DFT results

According to r2SCAN with HSE06 band edges, O vacancy in Bi3Ga5O12 (space group Ia-3d) (in the growth that favours it most) (remark: further charges may be stable) has a defect formation energy E^f for a mid-gap Fermi level of 2.26 eV.

According to r2SCAN+rVV10 with HSE06 band edges, the point defect V_Cd in ordered Mg₀.₂₅Cd₀.₂₅Zn₀.₅Se (space group I4̄2m) (growth conditions most conducive to defect formation) (remark: further charges may be stable) has a defect formation energy E^f for a mid-gap Fermi level of 1.61 eV.

At the r2SCAN+rVV10 with HSE06 band edges level, the point defect Hᵢ in rhombohedral Bi₂Te₃ (space group R3̄m) (growth conditions most conducive to defect formation) (remark: further charges may be stable) shows a defect formation energy E^f for a mid-gap Fermi level of 1.52 eV.

According to r2SCAN with HSE06 band edges, the point defect Hᵢ in MgSrGe (space group Pnma) (growth conditions most conducive to defect formation) has a defect formation energy E^f for a mid-gap Fermi level of 0.65 eV.

At the r2SCAN+rVV10 with HSE06 band edges level, the point defect Sᵢ in ordered GeSe₀.₂₅S₀.₇₅ (space group P1̄) (growth conditions most conducive to defect formation) (remark: further charges may be stable) shows a defect formation energy E^f for a mid-gap Fermi level of 1.82 eV.

At the r2SCAN with HSE06 band edges level, the point defect Csᵢ in CsTa₃O₁₂Se₂ (space group P3̄m1) (growth conditions most conducive to defect formation) (remark: further charges may be stable) shows a defect formation energy E^f for a mid-gap Fermi level of 2.07 eV.

According to r2SCAN+rVV10 with HSE06 band edges, the point defect V_Ge in RhGeTe₃ (space group R3̄) (growth conditions most conducive to defect formation) (remark: further charges may be stable) has a defect formation energy E^f for a mid-gap Fermi level of 0.61 eV.

At the r2SCAN+rVV10 with HSE06 band edges level, Li on Mg's site in Mg2HgTe3 (space group Cc) (site 4a at 0.0 0.25 0.5, in the growth that favours it most) (remark: further charges may be stable) shows a defect formation energy E^f for a mid-gap Fermi level of 0.25 eV.